Calculated properties

ordered K0.5Li0.5GaS2 in I-4 | r2SCAN+D3(BJ) | relative permittivity εr (electronic contribution, averaged over directions): 4.439 | direction-averaged n(0): 2.107 | birefringence n∥ − n⊥ relative to the optic axis: -0.054
SnHf2Ca3N6 in C2/m | DFT (PBEsol) | relative permittivity εr (electronic contribution, averaged over directions): 8.546 | direction-averaged n(0): 2.923
IrNaCs2Cl6 in Fm-3m, uniaxial [110] strain of +1.6% | DFT (LDA) (remark: doubtful) | relative permittivity εr (electronic contribution, averaged over directions): 3.339 | direction-averaged n(0): 1.827
ordered BaLaCuS2Te0.5Se0.5 in Amm2 | DFT (PBEsol) (remark: doubtful) | relative permittivity εr (electronic contribution, averaged over directions): 6.892 | direction-averaged n(0): 2.625
Ca4AsS2Cl in I4/mmm | DFT (r2SCAN) | relative permittivity εr (electronic contribution, averaged over directions): 5.161 | direction-averaged n(0): 2.272
AgLi2PSe4 in I-42m | EV93 | relative permittivity εr (electronic contribution, averaged over directions): 5.868 | direction-averaged n(0): 2.422
BiAgFr2Cl6 in Fm-3m | DFT (PBEsol) | relative permittivity εr (electronic contribution, averaged over directions): 4.552 | direction-averaged n(0): 2.133 | birefringence n∥ − n⊥ relative to the optic axis: 0.000
lutetium stannate in C2/m | DFT (PBEsol) | relative permittivity εr (electronic contribution, averaged over directions): 3.811 | direction-averaged n(0): 1.952
ordered In0.2Al0.8Sb0.2As0.8 in Imm2, ε_biax = +1.5% in the (001) plane | DFT (PBEsol) (remark: doubtful) | relative permittivity εr (electronic contribution, averaged over directions): 11.19 | direction-averaged n(0): 3.346
ScGa3Al2N6 in P-4m2 | HLE16 | relative permittivity εr (electronic contribution, averaged over directions): 4.961 | direction-averaged n(0): 2.227 | birefringence n∥ − n⊥ relative to the optic axis: 0.012
ordered Ge0.125Si0.875C in P-4m2 | DFT (PBEsol) (remark: doubtful) | relative permittivity εr (electronic contribution, averaged over directions): 7.177 | κl,avg (300 K): 208.8 W m-1 K-1 | basal-plane (⊥ c) lattice thermal conductivity at T = 300 K: 248.5 W m-1 K-1 | c-axis κ_lat at 300 K: 129.5 W m-1 K-1 | orientation-averaged phonon thermal conductivity at 300 K for isotopically pure material: 257.6 W m-1 K-1 | direction-averaged n(0): 2.679
HfCl2IBr in Pc | GAM | relative permittivity εr (electronic contribution, averaged over directions): 3.504 | direction-averaged n(0): 1.872
MgCd5S4TeSe in Pm | DFT (r2SCAN) (remark: doubtful) | relative permittivity εr (electronic contribution, averaged over directions): 5.648 | direction-averaged n(0): 2.377